Computed values

| formula | symmetry | functional | total DOS at the Fermi energy calculated with SOC [per eV per atom] |
|---|---|---|---|
| PaHTe | P-6m2 | r2SCAN meta-GGA | 0.25 |